Calculated properties

Cd2MgZnAs2I2 (Pm, monoclinic), SL with (m, n) = (2, 2) by PBEsol → avg. NN distance (Zn) 2.338 angstrom, avg. NN distance (Mg) 2.508 angstrom